Simulation summary

Formula  Space group  Functional  Volume-normalised absorption cross-section of a small spherical particle in water over 400–700 nm [μm²/μm³]  Volume-normalised absorption cross-section of a small spherical particle in water over 700–1350 nm [μm²/μm³]
Mg$_{2}$RhSi$_{3}$  P6$_{3}$/mmc, #194  r2SCAN meta-GGA  9.1  3.5
LaY$_{3}$Pd$_{12}$  P4/mmm, #123  r2SCAN meta-GGA  8.2  6.3
Cu5Au5Al2  C2/m  r2SCAN meta-GGA  25  1.5
MgPt$_{2}$Si$_{2}$  C2/m, #12  r2SCAN meta-GGA  15  6.1
La$_{2}$Mg$_{3}$Cu$_{9}$  C222, #21  r2SCAN meta-GGA  19  4.3
TiTa  P4/nmm  r2SCAN meta-GGA  18  4.5
PuMn$_{2}$Si$_{2}$  I4/mmm, #139  r2SCAN meta-GGA  15  4.5
Pt2Bi  C2/m  r2SCAN meta-GGA  17  4.4
La$_{4}$MgSn$_{12}$  Im$\bar{3}$m, #229  r2SCAN meta-GGA  13  3.1
Ca$_{4}$Cu$_{3}$In  Pmm2, #25  r2SCAN meta-GGA  40  5.2
Cr$_{3}$Mn$_{5}$  Cmmm, #65  r2SCAN meta-GGA  13  12
Ca$_{2}$IrSb$_{2}$  C2/m, #12  r2SCAN+rVV10  17  9.2
TiFeCuSn  F$\bar{4}$3m, #216  r2SCAN meta-GGA  11  6.5
Sc$_{2}$Ti$_{3}$Zn$_{2}$  R3m, #160  r2SCAN meta-GGA  15  4.8
Ti$_{3}$NbN  C2/m, #12  r2SCAN meta-GGA  14  4.5
Ca$_{2}$Pd$_{4}$Ge$_{3}$  Cmce, #64  r2SCAN meta-GGA  27  5.1
Ag$_{4}$Zn$_{7}$Ga  P$\bar{3}$m1, #164  r2SCAN meta-GGA  7.9  1.6
Sc$_{2}$AgAu  Fm$\bar{3}$m, #225  r2SCAN meta-GGA  26  11
Y$_{2}$NiIn$_{3}$  Pmm2, #25  r2SCAN meta-GGA  18  5.3
NiBi3  Im-3  r2SCAN+rVV10  14  3.7
LaMg2Sn2  P4/mmm  r2SCAN meta-GGA  16  5.4
YPd$_{3}$As$_{2}$  P$\bar{3}$m1, #164  r2SCAN meta-GGA  22  8.3
NbPtZn  P63/mmc  r2SCAN meta-GGA  10  2.8
Ba$_{2}$CaIn$_{2}$Bi$_{4}$  C2/m, #12  r2SCAN+rVV10  11  6.0